Computed values

orthorhombic ZnPtBa in Pnma
functional: r2SCAN meta-GGA
width of the energy range where the principal components of Re ε differ in sign: 0.00 eV
absorptive part ε2 of the interband dielectric function averaged from 800 to 2500 nm: 28

tetragonal Ir3Hf2Mg in P4/mmm, lattice parameters set to MgNb2Ir3 values
functional: BEEF-vdW
density of states within about 0.2 eV of the Fermi energy: 0.502 states/eV per atom

NiAs-type BaO in P63/mmc
functional: WC
lowest Γ-point phonon frequency excluding acoustic modes (imaginary reported as negative): 84.75 cm⁻¹

orthorhombic In3Ag2Ba in Cmcm
functional: r2SCAN meta-GGA
minimum silver–indium bond distance d_min: 2.79 angstrom
distance between nearest indium atoms: 2.94 angstrom
minimum barium–indium bond distance d_min: 3.65 angstrom

BaLaBiNiO6 in P1
functional: r²SCAN+U
average volume per atom: 13.8 Å³ per atom

orthorhombic TaZn2N3 in Cmc21, Ta_Zn defect
functional: HSE06 hybrid DFT
E(0/−) - E_VBM: 3.43 eV
E_CBM - E(0/−): 0.07 eV

In8Te2Se3S3, V_Te× defect (site 2 of 2) in a sheet, 32-atom supercell
functional: HISS
remark: doubtful
ionisation energy: 6.00 eV

Nb3MoIr4 in Pmmm
functional: r2SCAN meta-GGA
Nb 4d orbital occupancy per atom: 4.2
occupied Nb 4d band centre relative to EF: -2.86 eV
Mo 4d orbital occupancy per atom: 5.2
occupied Mo 4d band centre relative to EF: -2.70 eV
Ir 5d orbital occupancy per atom: 7.9
occupied Ir 5d band centre relative to EF: -3.29 eV

tetragonal Zn5AgPd4 in P4/mmm
functional: r2SCAN meta-GGA
unscreened free-carrier plasma energy ħω_p: 7.20 eV
unscreened plasma energy (minimum over polarisation directions): 6.49 eV
LSPR quality factor −ε′/ε″ (λ = 633 nm): 1.3
solar absorptance of an opaque sample: 27 %
luminous transmittance of a 10 nm thick film: 45 %
width of the energy range where the principal components of Re ε differ in sign: 0.00 eV

rhombohedral RbKTi4P6O24 in R-3
functional: r2SCAN meta-GGA
heat of formation: -2.79 eV per atom

TiNi8Ga3 in Pmma
functional: r2SCAN meta-GGA
bulk elastic modulus: 196 GPa

cubic Mo4AlSe8 in F-43m
functional: r2SCAN meta-GGA
average volume per atom: 20.7 Å³ per atom